With r²SCAN, we obtain for ScNb3(PO4)6 in R3 a conventional cell volume (hexagonal axes, Z = 3) of 1468 Å³ and a volume per atom of 14.39 Å³.